## rhombohedral Ir3Sn2S2 [No. 166]
SevenNet-l3i5 (machine-learned potential) results
heat of formation: -0.20 eV atom⁻¹

## perovskite ErScO3
r2SCAN, of the electrons alone, at long wavelengths results
refractive index: 2.080
linear birefringence: 0.056

## orthorhombic Na2(NO3)Cl [No. 62]
G0W0 with the Bethe-Salpeter equation (from r2SCAN) results
calculated optical band gap (G0W0-BSE): 3.44 eV
lowest zero-momentum exciton energy EX (G0W0/BSE): 3.44 eV
calculated binding energy of the exciton associated with the optical gap: 4.40 eV

## CsCl-type ruthenium monosilicide
r²SCAN results
DOS within ~0.4 eV of EF: 0.130 states/eV per atom

## monoclinic KNaIrO4 [No. 15]
r2SCAN+rVV10 results
maximum local magnetic moment: 1.03 μB
μ0M: 0.34 T

## B2NP [P3m1]
TPSS results
calculated minimum direct band gap: 0.948 eV

## hexagonal zirconium trichloride [No. 189]
r2SCAN+D4 results
minimum optical vibrational frequency: 64 cm-1
highest Γ-point phonon frequency including LO–TO splitting: 352 cm-1
total bandwidth of hyperbolic dispersion: 60 cm-1
ω_min of the polar optical modes: 103 cm-1

## LiAg3 [I4/mmm]
PBEsol results
ρ(300 K) for 8 nm × 8 nm wire: 13.1 micro-ohm cm